At the r2SCAN+D3(BJ) level, an isolated sheet of ordered In0.25Ga0.75Se (space group P2_1/m, monoclinic) (2 layers) shows a cleaving energy of 0.3 J m-2.

At the LDA level, an isolated sheet of ordered GeSe0.5Te0.5 (space group P2_1/m, monoclinic) (1 layer) shows a cleaving energy of 0.5 J m-2.

According to PBE+D3(BJ), a sheet of As2Se3 (space group C2/m) (2 layers) has a cleaving energy of 0.5 J m-2.

According to PBE+D3(BJ), an isolated sheet of ZnPS3 (space group C2/m, monoclinic) (1 layer) has a cleaving energy of 0.3 J m-2.

According to rev-vdW-DF2, an isolated sheet of 2H-WTe2 (3 layers) has a cleaving energy of 0.4 J m-2.

According to rev-vdW-DF2, an isolated sheet of orthorhombic TlI (3 layers) has a cleaving energy of 0.3 J m-2.

According to PBE+D3(BJ), an isolated sheet of 3R-NbSe2 (2 layers) has a cleaving energy of 0.6 J m-2.

According to PBE+D3(BJ), a sheet of Ga4Te2SeS (space group Cm) (1 layer) has a cleaving energy of 0.3 J m-2.

At the r2SCAN+D3(BJ) level, an isolated sheet of W3S5Se (space group Cm, monoclinic) (2 layers) shows a cleaving energy of 0.5 J m-2.

At the LDA level, an isolated sheet of LiSbO2 (space group P4mm, tetragonal) (4 layers) shows a cleaving energy of 0.5 J m-2.

According to PBE+D3(BJ), a sheet of BiSbSe2I2 (space group P21/m) (2 layers) has a cleaving energy of 0.5 J m-2.

At the r²SCAN level, an isolated sheet of NbSSe (space group P6_3mc, hexagonal) (1 layer) (remark: doubtful: it includes the strain energy of another functional's geometry) shows a cleaving energy of 0.0 J m-2.

According to rev-vdW-DF2, an isolated sheet of PbSeO3 (space group P2_1/m, monoclinic) (1 layer) has a cleaving energy of 0.7 J m-2.

At the r2SCAN+rVV10 level, a sheet of GeBi2Te4 (space group R3m) (1 layer) shows a cleaving energy of 0.3 J m-2.

According to rVV10, an isolated sheet of AgNO2 (space group Imm2, orthorhombic) (1 layer) has a cleaving energy of 0.6 J m-2.

According to PBE+D3(BJ), an isolated sheet of CuSnO2 (space group P4mm, tetragonal) (3 layers) has a cleaving energy of 0.4 J m-2.